Task: estimate the r2SCAN result for ZrCo3Ga2 [P-3m1, trigonal].
Answer: electric field gradient V_zz at Zr -1.01 ×10²¹ V/m², asymmetry parameter of the electric field gradient at Zr 0.20, Zr quadrupolar coupling constant C_Q (absolute value) 4.30 MHz and frequency of the uppermost Zr NQR line 1.28 MHz